Computed values

- orthorhombic InRh2Si in Cmcm: r²SCAN CIELAB lightness L* 72, a* coordinate in CIELAB color space 1, CIELAB yellow-blue coordinate b* 7, chroma C* 7
- trigonal BiNb2Na3O9 in P-3m1: HSE06 atomic volume 12.6 Å3/atom
- monoclinic Bi5Au2Sr4 in P2/m: r2SCAN+rVV10 reflectance at a wavelength of 450 nm 45 %, reflectance at a wavelength of 550 nm 63 %, reflectance at a wavelength of 633 nm 65 %, reflectance at a wavelength of 650 nm 66 %
- cubic PbS(110)/monoclinic InTaO4(110) junction: r2SCAN+rVV10 work of separation 0.71 J/m2, shortest interatomic distance across the interface 2.32 angstrom, interface dipole Δ -0.36 eV
- orthorhombic Y3O2F5 in Pnma: r²SCAN C44 33.7 GPa, C55 73.6 GPa, C66 51.2 GPa
- Hf3GeO8 in P-43m, Al on Hf's site: r2SCAN with HSE06 band edges zero-phonon line for electron capture in charge state 0 4.76 eV, relaxation energy E_rel (electron capture, initial charge 0) 1.51 eV, mean phonon energy of the q → q − 1 electron-capture transition with q = 0 55 meV, lower bound to the Huang-Rhys S factor for electron capture at a centre in charge state 0 27.7, configuration-coordinate crossing-point barrier for electron capture by the 0 charge state 1.75 eV, peak emission energy Eem for electron capture at charge 0 (if radiative) 3.25 eV
- triclinic C25H20N2O8 in P1: r2SCAN+rVV10 shortest C–H bond length 1.08 angstrom, shortest C–O bond length 1.21 angstrom, shortest O–N bond length 1.22 angstrom, closest C–C contact distance 1.38 angstrom
- trigonal SnTaS2Se2 in P-3m1: vdW-DF N(E) within ~0.2 eV of EF 0.399 states/eV per atom
- Cmce Ga(100) on F-43m BP(110): r2SCAN+rVV10 with HSE06 band edges (remark: this method failed a lab check: a barrier's change between two metals on one substrate) Schottky barrier height for electrons 1.42 eV, Schottky barrier height for holes 0.53 eV
- monoclinic Au2Cs6HCl3 in C2/m: r2SCAN+rVV10 EFG Vzz (H) 0.01 ×10²¹ V/m², hydrogen electric field gradient (EFG) asymmetry parameter 0.11, size of the H NMR quadrupolar coupling CQ 0.0007 MHz, highest pure quadrupole resonance frequency of hydrogen 0.0005 MHz
- hexagonal SnHgYb in P63mc: r²SCAN ωp 2.22 eV, square root of the mean-square Fermi velocity 4.55 ×10⁵ m/s, electrical resistivity times electron MFP 48.4 ×10⁻¹⁶ Ω m², lowest plasma frequency ωp 1.49 eV, plasma frequency along the direction where it is highest 2.50 eV, ρλ along the most favorable axis 39.0 ×10⁻¹⁶ Ω m²
- rhombohedral Pt5Ba8 in R-3m, neutral V_Ba defect: r²SCAN net moment change per monovacancy (ΔM_vac) 0.00 μB